Within r2SCAN+rVV10, Th(C2O4)2·2H2O (C2/c) is found to have a second-order elastic constant C44 of 61.6 GPa, a second-order elastic constant C55 of 12.9 GPa, a second-order elastic constant C66 of 13.9 GPa, a second-order elastic constant C15 of 1.7 GPa, a second-order elastic constant C25 of 2.6 GPa and a second-order elastic constant C35 of 5.6 GPa.

Within r2SCAN+U, MnZrV2O6 (P1) is found to have a second-order elastic constant C44 of 73.0 GPa, a second-order elastic constant C55 of 70.8 GPa, a second-order elastic constant C66 of 76.1 GPa, a second-order elastic constant C14 of 2.6 GPa, a second-order elastic constant C15 of 1.7 GPa and a second-order elastic constant C16 of -0.8 GPa.

La2ScRh4Sb3 (P-4m2) was studied in r2SCAN, where its second-order elastic constant C11 equals 159 GPa, its second-order elastic constant C12 equals 72.4 GPa, its second-order elastic constant C13 equals 113 GPa, its second-order elastic constant C33 equals 154 GPa, its second-order elastic constant C44 equals 26.0 GPa and its second-order elastic constant C66 equals 36.1 GPa.

bismuth nickelate (R-3) was studied in r2SCAN+U, where its second-order elastic constant C15 equals 10.1 GPa.

Within r2SCAN, Sr2Zr3O8 (C2/m) is found to have a second-order elastic constant C44 of 59.5 GPa, a second-order elastic constant C55 of 55.4 GPa, a second-order elastic constant C66 of 28.4 GPa, a second-order elastic constant C15 of -6.0 GPa, a second-order elastic constant C25 of -4.7 GPa and a second-order elastic constant C35 of -25.1 GPa.

C3H12NNaO8P2 (P-1) was studied in r2SCAN+rVV10, where its second-order elastic constant C11 equals 60.2 GPa, its second-order elastic constant C12 equals 23.7 GPa, its second-order elastic constant C13 equals 17.4 GPa, its second-order elastic constant C22 equals 58.4 GPa, its second-order elastic constant C23 equals 28.0 GPa and its second-order elastic constant C33 equals 55.8 GPa.

Within r2SCAN+rVV10, Ba3InP3 (Pnma) is found to have a second-order elastic constant C11 of 59.6 GPa, a second-order elastic constant C12 of 28.2 GPa, a second-order elastic constant C13 of 22.4 GPa, a second-order elastic constant C22 of 79.4 GPa, a second-order elastic constant C23 of 22.1 GPa and a second-order elastic constant C33 of 56.7 GPa.

TiIr2Pd (P4/mmm) was studied in r2SCAN, where its second-order elastic constant C11 equals 447 GPa, its second-order elastic constant C12 equals 180 GPa, its second-order elastic constant C13 equals 212 GPa, its second-order elastic constant C33 equals 409 GPa, its second-order elastic constant C44 equals 202 GPa and its second-order elastic constant C66 equals 196 GPa.

CaScMo2O8 (I-4) was studied in r2SCAN+U, where its second-order elastic constant C11 equals 229 GPa, its second-order elastic constant C12 equals 127 GPa, its second-order elastic constant C13 equals 60.4 GPa, its second-order elastic constant C33 equals 155 GPa, its second-order elastic constant C44 equals 28.6 GPa and its second-order elastic constant C66 equals 6.4 GPa.

Within r2SCAN, Au5Si (P1) is found to have a second-order elastic constant C24 of -7.5 GPa, a second-order elastic constant C25 of 0.6 GPa, a second-order elastic constant C26 of 6.9 GPa, a second-order elastic constant C34 of -11.8 GPa, a second-order elastic constant C35 of 6.2 GPa and a second-order elastic constant C36 of 5.5 GPa.

Within r2SCAN+rVV10, Sr5SnSe6 (C2/m) is found to have a second-order elastic constant C44 of 39.9 GPa, a second-order elastic constant C55 of 39.9 GPa, a second-order elastic constant C66 of 30.0 GPa, a second-order elastic constant C15 of -13.8 GPa, a second-order elastic constant C25 of 13.7 GPa and a second-order elastic constant C35 of 0.0 GPa.

Within r2SCAN, Zr5TiAl3 (P63/mcm) is found to have a second-order elastic constant C11 of 192 GPa, a second-order elastic constant C12 of 90.4 GPa, a second-order elastic constant C13 of 48.4 GPa, a second-order elastic constant C33 of 203 GPa and a second-order elastic constant C44 of 60.0 GPa.

BaCa2AgF8 (P-1) was studied in r2SCAN, where its second-order elastic constant C11 equals 93.3 GPa, its second-order elastic constant C12 equals 38.6 GPa, its second-order elastic constant C13 equals 44.3 GPa, its second-order elastic constant C22 equals 111 GPa, its second-order elastic constant C23 equals 40.1 GPa and its second-order elastic constant C33 equals 85.4 GPa.

RhPdB (Fdd2) was studied in r2SCAN, where its second-order elastic constant C11 equals 340 GPa, its second-order elastic constant C12 equals 168 GPa, its second-order elastic constant C13 equals 231 GPa, its second-order elastic constant C22 equals 370 GPa, its second-order elastic constant C23 equals 147 GPa and its second-order elastic constant C33 equals 333 GPa.

LaPtGa2 (Cmcm) was studied in r2SCAN, where its second-order elastic constant C11 equals 144 GPa, its second-order elastic constant C12 equals 79.7 GPa, its second-order elastic constant C13 equals 61.6 GPa, its second-order elastic constant C22 equals 166 GPa, its second-order elastic constant C23 equals 84.7 GPa and its second-order elastic constant C33 equals 151 GPa.

Within r2SCAN, SrGeOSe2 (P212121) is found to have a second-order elastic constant C11 of 36.8 GPa, a second-order elastic constant C12 of 12.5 GPa, a second-order elastic constant C13 of 14.4 GPa, a second-order elastic constant C22 of 62.8 GPa, a second-order elastic constant C23 of 17.6 GPa and a second-order elastic constant C33 of 41.4 GPa.

Within r2SCAN, TiCo2Sn2 (Pmmn) is found to have a second-order elastic constant C11 of 240 GPa, a second-order elastic constant C12 of 90.2 GPa, a second-order elastic constant C13 of 72.3 GPa, a second-order elastic constant C22 of 232 GPa, a second-order elastic constant C23 of 91.5 GPa and a second-order elastic constant C33 of 240 GPa.

C8H2CdCl2O4 (P21/c) was studied in r2SCAN+rVV10, where its second-order elastic constant C44 equals 13.1 GPa, its second-order elastic constant C55 equals 8.7 GPa, its second-order elastic constant C66 equals 10.0 GPa, its second-order elastic constant C15 equals 11.9 GPa, its second-order elastic constant C25 equals -0.3 GPa and its second-order elastic constant C35 equals 3.4 GPa.

Fe11Ge5 (P4/mmm) was studied in r2SCAN, where its second-order elastic constant C11 equals 287 GPa, its second-order elastic constant C12 equals 50.6 GPa, its second-order elastic constant C13 equals 125 GPa, its second-order elastic constant C33 equals 193 GPa, its second-order elastic constant C44 equals 61.9 GPa and its second-order elastic constant C66 equals 6.9 GPa.

Within r2SCAN+rVV10, HgC12N6H8Br2 (P-1) is found to have a second-order elastic constant C11 of 33.3 GPa, a second-order elastic constant C12 of 11.8 GPa, a second-order elastic constant C13 of 10.5 GPa, a second-order elastic constant C22 of 14.7 GPa, a second-order elastic constant C23 of 11.1 GPa and a second-order elastic constant C33 of 17.7 GPa.

Within r2SCAN, Zr3Cu4Ge2 (P-62m) is found to have a second-order elastic constant C11 of 228 GPa, a second-order elastic constant C12 of 87.2 GPa, a second-order elastic constant C13 of 114 GPa, a second-order elastic constant C33 of 226 GPa and a second-order elastic constant C44 of 109 GPa.

Within r2SCAN, Cu8Ga2Al (C2/m) is found to have a second-order elastic constant C11 of 215 GPa, a second-order elastic constant C12 of 136 GPa, a second-order elastic constant C13 of 78.5 GPa, a second-order elastic constant C22 of 170 GPa, a second-order elastic constant C23 of 137 GPa and a second-order elastic constant C33 of 227 GPa.

Within r2SCAN, LaMg6Cu2 (P4/mmm) is found to have a second-order elastic constant C11 of 55.7 GPa, a second-order elastic constant C12 of 46.4 GPa, a second-order elastic constant C13 of 44.4 GPa, a second-order elastic constant C33 of 58.5 GPa, a second-order elastic constant C44 of 37.4 GPa and a second-order elastic constant C66 of 37.0 GPa.

indium (R-3m) was studied in r2SCAN (remark: elastically unstable), where its second-order elastic constant C11 equals 43.8 GPa, its second-order elastic constant C12 equals 43.0 GPa, its second-order elastic constant C13 equals 36.4 GPa, its second-order elastic constant C33 equals 50.4 GPa, its second-order elastic constant C44 equals -2.4 GPa and its second-order elastic constant C14 equals 1.8 GPa.